First-principles data

According to r2SCAN+rVV10, Ba4BiAs2 (No. 122) has a volume of 37.3 Å³ per atom. According to r²SCAN, Ni3Al2Si (No. 65) has an interband ε2 (3 eV) of 13 and an interband ε2 (5 eV) of 12. According to r²SCAN, Ca6PdIn5 (No. 71) has a mean Bader charge (Ca) of 1.31 e, a mean Bader charge (Pd) of -1.64 e and a mean Bader charge (In) of -1.25 e. According to HSE06, holes in hexagonal TmH3 (No. 165) has a highest power factor over relaxation time (300 K) of 2.4 ×10¹⁰ W/(m K² s), a highest power factor over relaxation time (600 K) of 6.7 ×10¹⁰ W/(m K² s) and a highest power factor over relaxation time (900 K) of 12 ×10¹⁰ W/(m K² s). At the r2SCAN+rVV10 level, Fe(110) on Al2O3(100) (β-gallia structure) (remark: this method failed a lab check: a work of adhesion's change between two substrates) shows a work of separation of 0.79 J/m², a work of adhesion (at most twice the metal's surface energy) of 0.79 J/m² and a contact angle of 136 degrees. In the lab, Fe on Al2O3 shows a work of adhesion of 0.81 J/m² (polycrystal, solid metal, sintered at 1000 C in H2). According to r2SCAN+rVV10, ThTe3 (No. 63) has an energy above hull of 9 meV/atom, a cohesive energy of 4.60 eV/atom, a density of 7.00 g/cm³ and a formation energy with spin-orbit coupling of -1.128 eV/atom. Measurements on ThTe3 (ZrSe3 type, monoclinic, P21/m) find a density of 7.44 g/cm³ (X-ray density, X-ray diffraction). According to r2SCAN+U, Sr2Ni(BO3)2 (No. 12) (600 K) has a frequency below which heat is carried in 100 nm grains (50%) of 78 cm-1 and a frequency below which heat is carried in 100 nm grains (90%) of 282 cm-1. At the r²SCAN level, DyTiO3Cl (C2/m) (at 300 K) shows a median speed (heat carriers along the best direction) of 2.2 km/s and a median lifetime (heat carriers along the best direction) of 5.2 ps. At the r2SCAN+SOC level, holes in TaSbO4 (No. 52) shows a Seebeck coefficient at 900 K (doping 1e+18 per cm³) of 798 μV/K, a Seebeck coefficient at 900 K (doping 1e+19 per cm³) of 600 μV/K, a Seebeck coefficient at 900 K (doping 1e+20 per cm³) of 401 μV/K and a Seebeck coefficient at 900 K (doping 1e+21 per cm³) of 203 μV/K. At the r²SCAN level, CaIr2As2 (No. 129) shows a states at Fermi level with spin-orbit coupling of 0.35 per eV per atom. According to r²SCAN, Ti6AlBi2 (P-62m) has a states at the Fermi level per eV per atom of its element (Ti 3d) of 0.35, a states at the Fermi level per eV per atom of its element (Al 3p) of 0.018, a states at the Fermi level per eV per atom of its element (Bi 6s) of 0.001 and a states at the Fermi level per eV per atom of its element (Bi 6p) of 0.014. At the r²SCAN level, Ta2Ni9Ag (P4/mmm) shows a net magnetic moment of 0.00 μB per atom.